Calculated properties

compound  space group  functional  result
CrNi15Sn4  P4/mmm  r2SCAN  unit-cell volume 244.4 Å³; number of atoms in the cell 20
Cr3MnSe8  R-3m  r2SCAN+rVV10  unit-cell volume (hexagonal axes) 755.9 Å³; number of formula units Z 3; volume per atom 21.00 Å³